First-principles data

HgZn3Te4 (P3m1), +1.5% biaxial strain in the (11-20) plane / GGA-PBE / E_strained − E_unstrained: 3.237 meV/atom / avg. in-plane stress (+ = tension): 1.109 GPa
fluorite-type CoSi2, +1.5% uniaxial deformation along [001], cell otherwise fixed / GFN1-xTB (tight binding) / E_strained − E_unstrained: 2.071 meV/atom / uniaxial normal stress (compression negative): 3.041 GPa
ordered Mg0.375Cd0.25Zn0.375O (P3m1, #156), [1-100] axis strained uniaxially by -1.5% / MACE-MPA-0 (machine-learned potential) / E_strained − E_unstrained: 0.908 meV/atom / uniaxial normal stress (compression negative): -1.447 GPa
Nb2 O5 (Pmm2, #25), ε_biax = +4.5% in the (001) plane, all other strains zero / PET-MAD-S 1.6 (machine-learned potential) / E_strained − E_unstrained: 57.92 meV/atom / avg. in-plane stress (+ = tension): 15.50 GPa